Calculations on AgF4NaO4V2 in P2/c with r2SCAN shifted to the HSE06 gap yield a refractive index n at 36° from [100] (λ = 589 nm) of 2.13, an index of refraction for b-polarized light (589 nm) of 2.24 and a n (λ = 589 nm, E at 38° to c) of 2.39. Calculations on the titanium vanadium oxide Ti2VO5 in Cmcm with r2SCAN+U yield a saturation magnetisation μ_0M_s of 0.38 T and a spin polarisation at the Fermi level of 100 %.